Calculated properties

Q: What does r2SCAN+rVV10 give for a-Ti–Ta–Nb–Si–O (16.5 at.% Ti, 9.4 at.% Ta, 3.4 at.% Nb, 1.9 at.% Si and 68.8 at.% O) (remark: a learned potential made the glass)?
A: The density is 5.327 g/cc, the E is 100.383 GPa, the average number of nearest neighbors per cation is 5.592, the average bond length is 1.941 angstrom and the formation energy is -3.118 eV/atom.